{"compound": "CsNa₃TiS₄", "space_group": "P4̄3m, #215", "method": "a learned potential, harmonic, on a structure that the potential relaxed and DFT didn't", "edge ratio ν_high/ν_low of the lowest-lying vibrational band gap predicted by an ML potential (1 for a gapless spectrum)": 1.3, "zero-point vibrational energy (ZPVE) from a machine-learning interatomic potential [meV/atom]": 34.4, "vibrational entropy at 298 K by a learned potential [J/(mol K)]": 319.5}
{"compound": "NiCo₃S₄", "space_group": "P3̄m1, #164", "method": "PET-OMat, harmonic, on a structure that the potential relaxed and DFT didn't", "edge ratio ν_high/ν_low of the lowest-lying vibrational band gap predicted by an ML potential (1 for a gapless spectrum)": 1.02, "zero-point vibrational energy (ZPVE) from a machine-learning interatomic potential [meV/atom]": 47.7, "vibrational entropy at 298 K by a learned potential [J/(mol K)]": 190.4}
{"compound": "Ca₂Y₂O₅", "space_group": "Cmcm, #63", "method": "PET-MAD, harmonic, on a structure that the potential relaxed and DFT didn't", "edge ratio ν_high/ν_low of the lowest-lying vibrational band gap predicted by an ML potential (1 for a gapless spectrum)": 1, "zero-point vibrational energy (ZPVE) from a machine-learning interatomic potential [meV/atom]": 55.1, "vibrational entropy at 298 K by a learned potential [J/(mol K)]": 189.9}
{"compound": "RbH3P2O6", "space_group": "P-1", "method": "a learned potential, harmonic, on a structure that the potential relaxed and DFT didn't", "edge ratio ν_high/ν_low of the lowest-lying vibrational band gap predicted by an ML potential (1 for a gapless spectrum)": 1.06, "zero-point vibrational energy (ZPVE) from a machine-learning interatomic potential [meV/atom]": 137.8, "vibrational entropy at 298 K by a learned potential [J/(mol K)]": 206}
{"compound": "BeHf₆I₁₂", "space_group": "R3̄, #148", "system": "element: Be", "method": "a learned potential, harmonic, on a structure that the potential relaxed and DFT didn't", "edge ratio ν_high/ν_low of the lowest-lying vibrational band gap predicted by an ML potential (1 for a gapless spectrum)": 1.08, "zero-point vibrational energy (ZPVE) from a machine-learning interatomic potential [meV/atom]": 24.3, "vibrational entropy at 298 K by a learned potential [J/(mol K)]": 830, "Be phonon band center (MLIP) [cm-1]": 651, "one-dimensional root-mean-square displacement of beryllium at 298 K (MLIP) [Å]": 0.100}
{"compound": "Ca₆Se₃F₈", "space_group": "Pmm2, #25", "method": "a learned potential, harmonic, on a structure that the potential relaxed and DFT didn't", "edge ratio ν_high/ν_low of the lowest-lying vibrational band gap predicted by an ML potential (1 for a gapless spectrum)": 1, "zero-point vibrational energy (ZPVE) from a machine-learning interatomic potential [meV/atom]": 41.2, "vibrational entropy at 298 K by a learned potential [J/(mol K)]": 461}
{"compound": "ZnGa₄", "space_group": "I4/mmm, #139", "method": "a learned potential, harmonic, on a structure that the potential relaxed and DFT didn't", "edge ratio ν_high/ν_low of the lowest-lying vibrational band gap predicted by an ML potential (1 for a gapless spectrum)": 1, "zero-point vibrational energy (ZPVE) from a machine-learning interatomic potential [meV/atom]": 19.1, "vibrational entropy at 298 K by a learned potential [J/(mol K)]": 231.5}
{"compound": "Zr₂Si", "space_group": "I4/mcm, #140", "method": "a learned potential, harmonic, on a structure that the potential relaxed and DFT didn't", "edge ratio ν_high/ν_low of the lowest-lying vibrational band gap predicted by an ML potential (1 for a gapless spectrum)": 1.2, "zero-point vibrational energy (ZPVE) from a machine-learning interatomic potential [meV/atom]": 39.6, "vibrational entropy at 298 K by a learned potential [J/(mol K)]": 81.9}
{"compound": "Pt4Ge5", "space_group": "Pmn21", "method": "PET-MAD, harmonic, on a structure that the potential relaxed and DFT didn't", "edge ratio ν_high/ν_low of the lowest-lying vibrational band gap predicted by an ML potential (1 for a gapless spectrum)": 1, "zero-point vibrational energy (ZPVE) from a machine-learning interatomic potential [meV/atom]": 25.6, "vibrational entropy at 298 K by a learned potential [J/(mol K)]": 346.5}
{"compound": "Nb₂SeS₂", "space_group": "C222₁, #20", "method": "PET-OMat, harmonic, on a structure that the potential relaxed and DFT didn't", "edge ratio ν_high/ν_low of the lowest-lying vibrational band gap predicted by an ML potential (1 for a gapless spectrum)": 1.03, "zero-point vibrational energy (ZPVE) from a machine-learning interatomic potential [meV/atom]": 43.1, "vibrational entropy at 298 K by a learned potential [J/(mol K)]": 129.5}
{"compound": "Y₄Cr₂NbSbO₁₄", "space_group": "C2/m, #12", "system": "element: Y", "method": "a learned potential, harmonic, on a structure that the potential relaxed and DFT didn't", "edge ratio ν_high/ν_low of the lowest-lying vibrational band gap predicted by an ML potential (1 for a gapless spectrum)": 1.02, "zero-point vibrational energy (ZPVE) from a machine-learning interatomic potential [meV/atom]": 68.8, "vibrational entropy at 298 K by a learned potential [J/(mol K)]": 405, "Y phonon band center (MLIP) [cm-1]": 172, "one-dimensional root-mean-square displacement of yttrium at 298 K (MLIP) [Å]": 0.077}
{"compound": "Na₅WSbSe₈", "space_group": "C2, #5", "system": "element: Na", "method": "a learned potential, harmonic, on a structure that the potential relaxed and DFT didn't", "edge ratio ν_high/ν_low of the lowest-lying vibrational band gap predicted by an ML potential (1 for a gapless spectrum)": 1.06, "zero-point vibrational energy (ZPVE) from a machine-learning interatomic potential [meV/atom]": 24.4, "vibrational entropy at 298 K by a learned potential [J/(mol K)]": 634, "Na phonon band center (MLIP) [cm-1]": 127, "one-dimensional root-mean-square displacement of sodium at 298 K (MLIP) [Å]": 0.226}
{"compound": "HoYRu₂B₄", "space_group": "Pmn2₁, #31", "method": "a learned potential, harmonic, on a structure that the potential relaxed and DFT didn't", "edge ratio ν_high/ν_low of the lowest-lying vibrational band gap predicted by an ML potential (1 for a gapless spectrum)": 1.77, "zero-point vibrational energy (ZPVE) from a machine-learning interatomic potential [meV/atom]": 64.6, "vibrational entropy at 298 K by a learned potential [J/(mol K)]": 163.2}
{"compound": "BaPd₃Si₅", "space_group": "R3m, #160", "method": "PET-MAD, harmonic, on a structure that the potential relaxed and DFT didn't", "edge ratio ν_high/ν_low of the lowest-lying vibrational band gap predicted by an ML potential (1 for a gapless spectrum)": 1.04, "zero-point vibrational energy (ZPVE) from a machine-learning interatomic potential [meV/atom]": 39.3, "vibrational entropy at 298 K by a learned potential [J/(mol K)]": 267.3}
{"compound": "Ti₃Al", "space_group": "P6₃/mmc, #194", "method": "PET-OMat, harmonic, on a structure that the potential relaxed and DFT didn't", "edge ratio ν_high/ν_low of the lowest-lying vibrational band gap predicted by an ML potential (1 for a gapless spectrum)": 1.05, "zero-point vibrational energy (ZPVE) from a machine-learning interatomic potential [meV/atom]": 38.9, "vibrational entropy at 298 K by a learned potential [J/(mol K)]": 110.4}
{"compound": "Ta18WGe11", "space_group": "C2", "system": "element: W", "method": "a learned potential, harmonic, on a structure that the potential relaxed and DFT didn't", "edge ratio ν_high/ν_low of the lowest-lying vibrational band gap predicted by an ML potential (1 for a gapless spectrum)": 1.09, "zero-point vibrational energy (ZPVE) from a machine-learning interatomic potential [meV/atom]": 29.9, "vibrational entropy at 298 K by a learned potential [J/(mol K)]": 1047, "W phonon band center (MLIP) [cm-1]": 115, "one-dimensional root-mean-square displacement of tungsten at 298 K (MLIP) [Å]": 0.120}
{"compound": "BaV2O2F8", "space_group": "P6", "method": "a learned potential, harmonic, on a structure that the potential relaxed and DFT didn't", "edge ratio ν_high/ν_low of the lowest-lying vibrational band gap predicted by an ML potential (1 for a gapless spectrum)": 1.38, "zero-point vibrational energy (ZPVE) from a machine-learning interatomic potential [meV/atom]": 58.3, "vibrational entropy at 298 K by a learned potential [J/(mol K)]": 364}
{"compound": "SrScO", "space_group": "P2/m, #10", "method": "PET-OMat, harmonic, on a structure that the potential relaxed and DFT didn't", "edge ratio ν_high/ν_low of the lowest-lying vibrational band gap predicted by an ML potential (1 for a gapless spectrum)": 1, "zero-point vibrational energy (ZPVE) from a machine-learning interatomic potential [meV/atom]": 41.1, "vibrational entropy at 298 K by a learned potential [J/(mol K)]": 94.2}
{"compound": "Ga₄V₂O₁₁", "space_group": "P2₁3, #198", "method": "a learned potential, harmonic, on a structure that the potential relaxed and DFT didn't", "edge ratio ν_high/ν_low of the lowest-lying vibrational band gap predicted by an ML potential (1 for a gapless spectrum)": 1.02, "zero-point vibrational energy (ZPVE) from a machine-learning interatomic potential [meV/atom]": 75.9, "vibrational entropy at 298 K by a learned potential [J/(mol K)]": 338}
{"compound": "MoPt₃P₅", "space_group": "Pca2₁, #29", "method": "PET-MAD, harmonic, on a structure that the potential relaxed and DFT didn't", "edge ratio ν_high/ν_low of the lowest-lying vibrational band gap predicted by an ML potential (1 for a gapless spectrum)": 1.06, "zero-point vibrational energy (ZPVE) from a machine-learning interatomic potential [meV/atom]": 46.4, "vibrational entropy at 298 K by a learned potential [J/(mol K)]": 233.1}
{"compound": "PdNbO₄", "space_group": "P2₁/c, #14", "method": "PET-OMat, harmonic, on a structure that the potential relaxed and DFT didn't", "edge ratio ν_high/ν_low of the lowest-lying vibrational band gap predicted by an ML potential (1 for a gapless spectrum)": 1, "zero-point vibrational energy (ZPVE) from a machine-learning interatomic potential [meV/atom]": 65.6, "vibrational entropy at 298 K by a learned potential [J/(mol K)]": 115.2}
{"compound": "HfMoO₅", "space_group": "P1̄, #2", "method": "PET-MAD, harmonic, on a structure that the potential relaxed and DFT didn't", "edge ratio ν_high/ν_low of the lowest-lying vibrational band gap predicted by an ML potential (1 for a gapless spectrum)": 1, "zero-point vibrational energy (ZPVE) from a machine-learning interatomic potential [meV/atom]": 70.1, "vibrational entropy at 298 K by a learned potential [J/(mol K)]": 135.8}
{"compound": "Ta2Co2CuGe", "space_group": "Cmcm", "system": "element: Ge", "method": "a learned potential, harmonic, on a structure that the potential relaxed and DFT didn't", "edge ratio ν_high/ν_low of the lowest-lying vibrational band gap predicted by an ML potential (1 for a gapless spectrum)": 1, "zero-point vibrational energy (ZPVE) from a machine-learning interatomic potential [meV/atom]": 32.2, "vibrational entropy at 298 K by a learned potential [J/(mol K)]": 196.8, "Ge phonon band center (MLIP) [cm-1]": 200, "one-dimensional root-mean-square displacement of germanium at 298 K (MLIP) [Å]": 0.067}
{"compound": "La₂SnO₄", "space_group": "C2/c, #15", "method": "PET-MAD, harmonic, on a structure that the potential relaxed and DFT didn't", "edge ratio ν_high/ν_low of the lowest-lying vibrational band gap predicted by an ML potential (1 for a gapless spectrum)": 1, "zero-point vibrational energy (ZPVE) from a machine-learning interatomic potential [meV/atom]": 47.0, "vibrational entropy at 298 K by a learned potential [J/(mol K)]": 189.0}